compound	symmetry	method	result
Rb2Sc2Sb2S	I4/mmm	r2SCAN+rVV10	Rb 4p PDOS per atom integrated over occupied states 6.0; DOS-weighted average of E − EF over occupied Rb 4p states -12.11 eV; Sc 3d PDOS per atom integrated over occupied states 1.7; DOS-weighted average of E − EF over occupied Sc 3d states -2.71 eV; Sb 5s PDOS per atom integrated over occupied states 1.7; DOS-weighted average of E − EF over occupied Sb 5s states -8.59 eV
NdIrAs	I41md	DFT-PBEsol	density of states N(E) averaged over approximately EF ± 0.2 eV 2.576 states/eV per atom; spin polarization near the Fermi level 80.92 %; highest spin magnetic moment among all atomic sites 2.982 μB
Y3ScS6	R-3, No. 148	DFT (r2SCAN)	K/μ 2.66; longitudinal elastic wave velocity (vl) 5.65 km s⁻¹; S-wave velocity VS 2.82 km s⁻¹; mean sound velocity vm 3.17 km s⁻¹; Debye temperature 325 K; theoretical minimum κL 0.74 W/m·K
InGa4AlSb6	P3m1, No. 156	vdW-DF2	average volume per atom 34.0 A^3/atom